{"formula": "tantalum ruthenium telluride TaRuTe₄", "sg": "Pmn2₁", "xc": "r²SCAN+rVV10", "shortest Ru–Te bond length [Å]": 2.66, "shortest Ta–Te bond length [Å]": 2.67}
{"formula": "titanium tin oxide TiSn₃O₈", "sg": "Immm", "case": "electrons in the conduction band", "xc": "HSE06 + spin-orbit coupling", "(S²σ/τ)_max at T = 300 K [×10¹⁰ W/(m K² s)]": 7.8, "(S²σ/τ)_max at T = 600 K [×10¹⁰ W/(m K² s)]": 21, "(S²σ/τ)_max at T = 900 K [×10¹⁰ W/(m K² s)]": 30}